Calculated properties

MnV4PtC2 (Immm) by DFT-HSE06 → volume of the conventional unit cell (Z = 2) 173.9 Å³, volume per atom 10.87 Å³
Hf2InC MAX phase (P63/mmc) by optB88-vdW → volume of the conventional unit cell 141.0 Å³, number of atoms in the cell 8
PdPt8 (I4/mmm) by DFT-r2SCAN → volume of the conventional unit cell (18 atoms) 274.7 Å³
ScCu2AlO4 (C2/m) by SevenNet-l3i5 (machine-learned potential) → volume of the conventional unit cell 186.3 Å³, number of formula units Z 2
HgPb2I3Cl (Cm) by DFT-PBEsol → volume of the conventional unit cell 621.8 Å³, number of formula units Z 2
B4 magnesium monoxide by DFT-r2SCAN → volume of the conventional unit cell 47.14 Å³, number of formula units Z 2
yttrium orthotantalate (P21/c) by DFT-PBE → volume of the conventional unit cell 158.7 Å³, number of formula units Z 2
C15 CuBe2 by DFT-r2SCAN → volume of the conventional unit cell 211.9 Å³, number of formula units Z 8